Computed values

Within r²SCAN+U, monoclinic LiCaTiF6 (Cc, #9) is found to have a volume of the unit cell of 454.3 Å³ and a number of atoms in the cell of 36.

tetragonal Pb2TiSnO6 (P4mm, #99) was studied in MACE-MPA-0 (machine-learned potential), where its unit cell volume equals 135.7 Å³, its number of atoms in the cell equals 10 and its volume per atom equals 13.57 Å³.

Sr2AsCl (R-3m) was studied in r²SCAN+rVV10, where its volume of the conventional unit cell (hexagonal axes) equals 367.4 Å³, its number of formula units Z equals 3 and its volume per atom equals 30.62 Å³.

Within r2SCAN, Sb2O3(OH) (P1) is found to have a unit-cell volume of 193.3 Å³ and a number of atoms in the cell of 14.

trigonal TiAgB (P-3m1, #164) was studied in PBEsol, where its unit cell volume equals 76.83 Å³, its number of atoms in the cell equals 6 and its volume per atom equals 12.80 Å³.

Within r2SCAN, monoclinic Al2SSe2 (Cm, #8) is found to have a unit cell volume of 240.6 Å³, a number of atoms in the cell of 10 and a volume per atom of 24.06 Å³.

monoclinic LiCu3Ti2O6 (C2/m, #12) was studied in HSE06, where its conventional cell volume (24 atoms) equals 267.8 Å³ and its volume per atom equals 11.16 Å³.

Within HSE06, monoclinic Ag2AcLaSe4 (P2/m, #10) is found to have a unit-cell volume (Z = 1) of 216.4 Å³ and a volume per atom of 27.05 Å³.

Within r²SCAN+rVV10, monoclinic Cs2AgHg2Br8 (C2/m, #12) is found to have a cell volume of 873.3 Å³, a number of atoms in the cell of 26 and a volume per atom of 33.59 Å³.

trigonal Zn3MnVN4 (P31m, #157) was studied in r2SCAN, where its unit cell volume equals 322.9 Å³, its number of formula units Z equals 3 and its volume per atom equals 11.96 Å³.

Within PET-OMat-S (machine-learned potential), tetragonal MoPt3Al2 (P4/mmm, #123) is found to have a volume of the conventional unit cell (Z = 1) of 89.25 Å³ and a volume per atom of 14.88 Å³.

monoclinic In3Ga4NAs6 (Cm, #8) was studied in PBEsol, where its unit cell volume equals 639.3 Å³ and its number of atoms in the cell equals 28.

LuPt3B2 (P6/mmm) was studied in r2SCAN, where its unit cell volume equals 83.16 Å³ and its number of atoms in the cell equals 6.

cubic Pd12AuB4 (Im-3, #204) was studied in r2SCAN, where its conventional cell volume (34 atoms) equals 471.2 Å³.

Within r2SCAN, rhombohedral In3GaAs4 (R3m, #160) is found to have a unit cell volume (hexagonal axes) of 649.8 Å³, a number of formula units Z of 3 and a volume per atom of 27.07 Å³.

cubic MgIn6As4Se4 (F-43m, #216) was studied in r²SCAN+rVV10, where its unit cell volume equals 1726 Å³ and its number of formula units Z equals 4.

orthorhombic KAg2 (Imma, #74) was studied in r2SCAN, where its conventional cell volume (Z = 4) equals 318.1 Å³.

Within BEEF-vdW, Hg4MgS4Te (Imm2) is found to have a cell volume (20 atoms) of 573.5 Å³ and a volume per atom of 28.67 Å³.

Within r²SCAN+rVV10, monoclinic TlAsS2 (P21, #4) is found to have a unit cell volume of 210.8 Å³ and a number of atoms in the cell of 8.

Within PBEsol, triclinic InAsSSe3 (P1, #1) is found to have a conventional cell volume of 162.6 Å³, a number of atoms in the cell of 6 and a volume per atom of 27.11 Å³.

Within r2SCAN, monoclinic FeHf4S8 (C2/m, #12) is found to have a conventional cell volume (26 atoms) of 528.3 Å³.

Within r²SCANh, tetragonal copper cobaltite (I41/amd, #141) is found to have a unit cell volume of 254.2 Å³, a number of atoms in the cell of 28 and a volume per atom of 9.080 Å³.

rhombohedral CsYZn3Se5 (R3m, #160) was studied in r²SCAN+rVV10, where its cell volume (hexagonal axes) equals 781.5 Å³ and its number of formula units Z equals 3.

rhombohedral Cd5SeTe4 (R3m, #160) was studied in Stillinger-Weber (force field), where its unit cell volume (hexagonal axes) equals 979.6 Å³ and its number of atoms in the cell equals 30.